Formula & Space group & Case & Method & Remark & Result \\
\hline
Ca$_2$NBr (calcium nitride bromide) & R-3m, No. 166 & free holes & r2SCAN + spin-orbit coupling & The holes are so heavy that they may hop rather than move in bands, which the calculation assumes & Seebeck coefficient at 300 K (doping 1e+18 per cm³) 846 μV/K; Seebeck coefficient at 300 K (doping 1e+19 per cm³) 647 μV/K; Seebeck coefficient at 300 K (doping 1e+20 per cm³) 449 μV/K; Seebeck coefficient at 300 K (doping 1e+21 per cm³) 252 μV/K \\
tetragonal Rb2TeBr6 & I4/m & holes & HSE06 + spin-orbit coupling & - & Seebeck coefficient at 300 K (doping 1e+18 per cm³) 679 μV/K; Seebeck coefficient at 300 K (doping 1e+19 per cm³) 481 μV/K; Seebeck coefficient at 300 K (doping 1e+20 per cm³) 283 μV/K; Seebeck coefficient at 300 K (doping 1e+21 per cm³) 92 μV/K \\
fluorapatite (pentacalcium fluoride triphosphate) & - & free holes & HSE06 + spin-orbit coupling & The holes are so heavy that they may hop rather than move in bands, which the calculation assumes & Seebeck coefficient at 300 K (doping 1e+18 per cm³) 734 μV/K; Seebeck coefficient at 300 K (doping 1e+19 per cm³) 536 μV/K; Seebeck coefficient at 300 K (doping 1e+20 per cm³) 338 μV/K; Seebeck coefficient at 300 K (doping 1e+21 per cm³) 148 μV/K \\
AuAlTe$_2$ & Ibam, No. 72 & free holes & HSE06 + spin-orbit coupling & - & Seebeck coefficient at 300 K (doping 1e+18 per cm³) 390 μV/K; Seebeck coefficient at 300 K (doping 1e+19 per cm³) 200 μV/K; Seebeck coefficient at 300 K (doping 1e+20 per cm³) 62 μV/K; Seebeck coefficient at 300 K (doping 1e+21 per cm³) 25 μV/K \\
NH4CsF2 & Pnma & electrons & r2SCAN + spin-orbit coupling & - & Seebeck coefficient at 300 K (doping 1e+18 per cm³) -408 μV/K; Seebeck coefficient at 300 K (doping 1e+19 per cm³) -217 μV/K; Seebeck coefficient at 300 K (doping 1e+20 per cm³) -72 μV/K \\
MgCdZn$_2$O$_4$ & I-42m, No. 121 & electron transport & HSE06 + spin-orbit coupling & - & Seebeck coefficient at 300 K (doping 1e+18 per cm³) -327 μV/K; Seebeck coefficient at 300 K (doping 1e+19 per cm³) -146 μV/K; Seebeck coefficient at 300 K (doping 1e+20 per cm³) -40 μV/K \\
CuPtPS$_2$ & Cmc2$_1$, No. 36 & electron transport & HSE06 + spin-orbit coupling & - & Seebeck coefficient at 300 K (doping 1e+18 per cm³) -502 μV/K; Seebeck coefficient at 300 K (doping 1e+19 per cm³) -315 μV/K; Seebeck coefficient at 300 K (doping 1e+20 per cm³) -177 μV/K; Seebeck coefficient at 300 K (doping 1e+21 per cm³) -78 μV/K \\
half-Heusler NbIrGe & F-43m & holes & r2SCAN + spin-orbit coupling & The undoped crystal's own electrons and holes change the coefficient by 10 μV/K or more up to 10¹⁹ per cm³ at 900 K, and the second set's often at heavier doping and lower temperature too. Those values hang on the gap, and on giving electrons and holes the same relaxation time. HSE06 gives these bands a gap of 1.27 eV & Seebeck coefficient at 300 K (doping 1e+18 per cm³) 622 μV/K; Seebeck coefficient at 300 K (doping 1e+19 per cm³) 425 μV/K; Seebeck coefficient at 300 K (doping 1e+20 per cm³) 237 μV/K; Seebeck coefficient at 300 K (doping 1e+21 per cm³) 103 μV/K \\
TiO$_2$ (titania) & Pnma, No. 62 & electron transport & r2SCAN + spin-orbit coupling & - & Seebeck coefficient at 300 K (doping 1e+18 per cm³) -675 μV/K; Seebeck coefficient at 300 K (doping 1e+19 per cm³) -477 μV/K; Seebeck coefficient at 300 K (doping 1e+20 per cm³) -282 μV/K; Seebeck coefficient at 300 K (doping 1e+21 per cm³) -106 μV/K \\
Zn(OH)F (zinc hydroxide fluoride) & Pnma, No. 62 & free holes & r2SCAN + spin-orbit coupling & - & Seebeck coefficient at 300 K (doping 1e+18 per cm³) 656 μV/K; Seebeck coefficient at 300 K (doping 1e+19 per cm³) 458 μV/K; Seebeck coefficient at 300 K (doping 1e+20 per cm³) 264 μV/K; Seebeck coefficient at 300 K (doping 1e+21 per cm³) 95 μV/K \\
LaTaO$_4$ (lanthanum orthotantalate) & Pbca, No. 61 & free holes & r2SCAN + spin-orbit coupling & - & Seebeck coefficient at 300 K (doping 1e+18 per cm³) 657 μV/K; Seebeck coefficient at 300 K (doping 1e+19 per cm³) 460 μV/K; Seebeck coefficient at 300 K (doping 1e+20 per cm³) 273 μV/K; Seebeck coefficient at 300 K (doping 1e+21 per cm³) 111 μV/K \\
ScWN$_3$ & R3c, No. 161 & free holes & HSE06 + spin-orbit coupling & - & Seebeck coefficient at 300 K (doping 1e+18 per cm³) 768 μV/K; Seebeck coefficient at 300 K (doping 1e+19 per cm³) 569 μV/K; Seebeck coefficient at 300 K (doping 1e+20 per cm³) 372 μV/K; Seebeck coefficient at 300 K (doping 1e+21 per cm³) 183 μV/K \\
beta-lithium metatitanate & C2/c, No. 15 & electron transport & r2SCAN + spin-orbit coupling & - & Seebeck coefficient at 300 K (doping 1e+18 per cm³) -666 μV/K; Seebeck coefficient at 300 K (doping 1e+19 per cm³) -468 μV/K; Seebeck coefficient at 300 K (doping 1e+20 per cm³) -275 μV/K; Seebeck coefficient at 300 K (doping 1e+21 per cm³) -107 μV/K \\
BaYAgS$_3$ & Cmcm, No. 63 & free holes & HSE06 + spin-orbit coupling & - & Seebeck coefficient at 300 K (doping 1e+18 per cm³) 485 μV/K; Seebeck coefficient at 300 K (doping 1e+19 per cm³) 294 μV/K; Seebeck coefficient at 300 K (doping 1e+20 per cm³) 144 μV/K; Seebeck coefficient at 300 K (doping 1e+21 per cm³) 60 μV/K \\
MoSeS (molybdenum sulfoselenide) & P-6m2, No. 187 & free holes & r2SCAN + spin-orbit coupling & The undoped crystal's own electrons and holes change the coefficient by 10 μV/K or more up to 10¹⁸ per cm³ at 600 K and up to 10¹⁹ at 900 K, and the second set's often at heavier doping and lower temperature too. Those values hang on the gap, and on giving electrons and holes the same relaxation time. r2SCAN usually makes a gap too narrow. HSE06 gives these bands a gap of 0.97 eV & Seebeck coefficient at 300 K (doping 1e+18 per cm³) 481 μV/K; Seebeck coefficient at 300 K (doping 1e+19 per cm³) 288 μV/K; Seebeck coefficient at 300 K (doping 1e+20 per cm³) 138 μV/K; Seebeck coefficient at 300 K (doping 1e+21 per cm³) 40 μV/K \\
LaNbO$_3$(TeO$_3$) & P-1, No. 2 & free holes & HSE06 + spin-orbit coupling & The holes are so heavy that they may hop rather than move in bands, which the calculation assumes & Seebeck coefficient at 300 K (doping 1e+18 per cm³) 692 μV/K; Seebeck coefficient at 300 K (doping 1e+19 per cm³) 493 μV/K; Seebeck coefficient at 300 K (doping 1e+20 per cm³) 294 μV/K; Seebeck coefficient at 300 K (doping 1e+21 per cm³) 82 μV/K \\